Calculated properties

cubic Sr₂CoTaO₆ (No. 225), Mn_Co, 1 out of 4 by PBEsol+SOC (remark: doubtful: the moment doesn't fit the electron count, so bands are partly filled on this k-mesh) → total spin magnetic moment of the cell 3.423 μ_B, max. atomic spin moment ms 2.653 μ_B, max. abs. orbital moment on a single atom 0.026 μ_B